- tetragonal AlReSi (No. 129): r2SCAN shifted to the HSE06 gap with spin–orbit coupling n_∞ 3.98, electronic contribution to the dielectric constant 15.8, refractive index at 589 nm 4.40, birefringence in the long-wavelength limit 0.227, birefringence at a wavelength of 589 nm 0.481, direct absorption onset at α = 1 μm⁻¹ 1.43 eV
- cubic In5ZnSe8 (No. 216): r2SCAN+rVV10 elastic tensor component C11 70.6 GPa, elastic tensor component C12 55.9 GPa, elastic tensor component C44 24.5 GPa
- BaLa2PtO5 (P4/mbm), La on Ba's site: r2SCAN with HSE06 band edges unpaired-electron count n_unp at a net charge of +1 0.00, unpaired-electron count n_unp at a net charge of 0 1, unpaired-electron count n_unp at a net charge of -1 0.00
- monoclinic Ta2Zn3O8 (No. 15), p-type carriers: HSE06 with spin–orbit coupling maximum power factor per unit relaxation time (PF/τ) at 300 K 15 ×10¹⁰ W/(m K² s), maximum power factor per unit relaxation time (PF/τ) at 600 K 20 ×10¹⁰ W/(m K² s)
- HgGeAsBr (P3m1): r2SCAN+rVV10 calculated direct gap E_g^dir 1.70 eV, calculated band gap including spin-orbit coupling 1.35 eV
- tetragonal Ga3Ni2Mn (No. 123): DFT-r2SCAN (remark: not the ground state) D(E) averaged from about 0.4 eV below to about 0.4 eV above E_F 0.447 states/eV per atom, isotropic shear modulus μ (Hill approximation) 48.61 GPa, VRH Young's modulus 130.2 GPa, stiffness matrix element C11 166.7 GPa, stiffness matrix element C12 108.3 GPa, stiffness matrix element C13 126.2 GPa
- trigonal Sc2CH2 (No. 164): HSE06+D3(BJ) calculated band gap E_g 0.00 eV
- delta-MoN (P63mc): DFT-HSE06 calculated band gap E_g 0.00 eV [lab value: band gap 0 eV (hexagonal, ordered, a metal, no gap)]
- rhombohedral Al2In3AsSb4 (No. 160), -1% biaxial strain in the (10-10) plane: DFT-PBEsol out-of-plane strain normal to (10-10) 0.814 %
- rhombohedral BiLaCaTe (No. 160): r2SCAN+rVV10 size of the La NMR quadrupolar coupling C_Q 4.79 MHz, maximum lanthanum nuclear quadrupole resonance (NQR) frequency 1.03 MHz, V_zz at the Bi nucleus 6.34 ×10²¹ V/m², Bi-site field-gradient asymmetry parameter 0.00, size of the Bi NMR quadrupolar coupling C_Q 64.7 MHz, maximum bismuth nuclear quadrupole resonance (NQR) frequency 10.8 MHz
- orthorhombic Zn9Ni4La11 (No. 65): DFT-r2SCAN lanthanum 5d density of states at the Fermi energy per eV per lanthanum atom 1.01, lanthanum 4f density of states at the Fermi energy per eV per lanthanum atom 0.12, nickel 3d density of states at the Fermi energy per eV per nickel atom 0.25, zinc 3d density of states at the Fermi energy per eV per zinc atom 0.011
- Nb3Pd2Cu (P4/mmm): DFT-r2SCAN K_0 195 GPa
- monoclinic YNMO (No. 12): DFT-HSE06 calculated direct gap E_g^dir 3.16 eV
- Rb2HfBr6 (I4/m): PET-OMat-S (machine-learned potential) volume per atom 37.3 A^3/atom
- Bi6MgO8(SO4)2 (C2), interstitial O: r2SCAN with HSE06 band edges (remark: further charges may be stable) unpaired-electron count n_unp at a net charge of +2 0.00, unpaired-electron count n_unp at a net charge of +1 1, unpaired-electron count n_unp at a net charge of 0 0.00, unpaired-electron count n_unp at a net charge of -2 0.00
- tetragonal Ag3YGe (No. 99): PET-MAD-S 1.6 (machine-learned potential) volume per atom 20.3 A^3/atom